Computed values

formula & space group & case & method & remark & result \\
\hline
monoclinic Au8Mg2Sb & C2/m & - & r2SCAN & - & interband ε2 (0.5 eV) 105; interband ε2 (0.75 eV) 83; interband ε2 (1 eV) 63; interband ε2 (1.25 eV) 38; interband ε2 (1.5 eV) 32; interband ε2 (2 eV) 19 \\
rhombohedral H2TeTl2 & R-3m & - & HSE06 & - & theoretical band gap 0.60 eV \\
cubic Bi12GeO20 & I23 & - & vdW-DF3-opt2 & - & energy of formation -1.41 eV/atom \\
Ca2Au2Ga & C2/m & - & r2SCAN & - & interband ε2 (0.5 eV) 94; interband ε2 (0.75 eV) 56; interband ε2 (1 eV) 34; interband ε2 (1.25 eV) 21; interband ε2 (1.5 eV) 18; interband ε2 (2 eV) 13 \\
P-3m1 SrZn2P2(0001) on P63/mmc MoTe2(0001) & - & - & r2SCAN+rVV10 with HSE06 band edges & - & valence offset (film less substrate) 0.416 eV; conduction offset (film less substrate) 0.653 eV \\
monoclinic AuGa4La & P21/m & - & r2SCAN & - & elastic constant (C46) 0.1 GPa \\
triclinic LaN3O3SrTa2 & P1 & - & r2SCAN with spin–orbit coupling & - & undoped carriers of each sign (900 K) 4.5e+16 per cm³ \\
tetragonal Ag14InSn & P4/mmm & neutral interstitial argon atom, supercell size: 32 atoms, reference: pure elements & MS-B86bl & doubtful: it includes the strain energy of another functional's geometry & defect formation energy 7.00 eV \\
SrCaCo4C4 & I422 & - & r2SCAN+rVV10 & - & energy of formation 0.20 eV/atom \\
tetragonal Fe2Pt9Ru & P4/mmm & - & r2SCAN & - & states at the Fermi level per eV per atom of its element (Fe 3d) 0.52; states at the Fermi level per eV per atom of its element (Ru 4d) 0.77; states at the Fermi level per eV per atom of its element (Pt 5d) 0.77 \\
Ag2BaSnSe4(010) covered by Mg(0001) & - & - & r2SCAN+rVV10 & this method failed a lab check: work of separation & work of separation 1.06 J/m² \\
SrSb2 & Pnma & - & r2SCAN+rVV10 & - & states at the Fermi level per eV per atom of its element (Sr 4d) 0.11; states at the Fermi level per eV per atom of its element (Sb 5s) 0.011; states at the Fermi level per eV per atom of its element (Sb 5p) 0.12 \\
tetragonal AlCaIr2Ti & I-4m2 & - & r2SCAN & - & reflectance (450 nm) 52 %; reflectance (550 nm) 46 %; reflectance (633 nm) 50 %; reflectance (650 nm) 50 % \\
monoclinic F7Sr2Ti & P21/c & - & r2SCAN+U & - & electron density of states mass 20 m_e; effective density of conduction states at 300 K 2.2e+21 per cm³; distance to the next conduction band of its spin 0.00 eV; distance to the conduction bottom of the other spin 0.73 eV; hole density of states mass 19 m_e; effective density of valence states at 300 K 2e+21 per cm³ \\
monoclinic Ga2IrSr8 & C2/m & - & r2SCAN & - & unscreened plasma energy of free electrons 1.71 eV; least unscreened plasma energy over polarisations 1.34 eV; lowest plasmon 9.52 eV; plasmonic quality −ε1/ε2 at 633 nm 0.19; sunlight absorbed by an opaque piece 48 %; daylight through a 10 nm film 35 % \\
orthorhombic Ga4IrMg & Pmma & - & r2SCAN & - & states at the Fermi level 0.17 per eV per atom \\
LaMn2Si2 & I4/mmm & - & r2SCAN & - & states at the Fermi level per eV per atom of its element (La 5d) 0.52; states at the Fermi level per eV per atom of its element (La 4f) 0.10; states at the Fermi level per eV per atom of its element (Mn 3d) 0.73; states at the Fermi level per eV per atom of its element (Si 3p) 0.23 \\
CoNi & R-3m & (01-12) surface & r2SCAN & - & surface energy 2.23 J/m2 \\
tetragonal AgC2K & P4/mmm & biaxially strained by -0.75% in the (110) plane & PET-OMat-S (machine-learned potential) & - & volume 24.8 Å³/atom \\
melt-quenched amorphous Si19Sb43Te10Se28 (at.%) & - & - & r2SCAN+rVV10 & a learned potential made the glass & density 4.927 g/cm³; Young's modulus 25.009 GPa; mean coordination 2.867; mean bond length 2.633 Å; formation energy -0.070 eV/atom \\
monoclinic OSc5 & C2/c & - & r2SCAN & - & electrons outside the atoms per formula unit 0.44 \\
RbAg2Be2F7 & R32 & - & r2SCAN & - & energy above hull 61 meV/atom; cohesive energy 4.30 eV/atom; density 4.22 g/cm³ \\
trigonal Br9CaPb2Rb3 & P-3m1 & - & HSE06 & - & theoretical least direct gap 3.62 eV; theoretical band gap with spin-orbit coupling 2.68 eV; theoretical least direct gap with spin-orbit coupling 2.68 eV \\
CaCrF5 & C2/c & - & r2SCAN+U and HSE06 & - & static permittivity 5.5 \\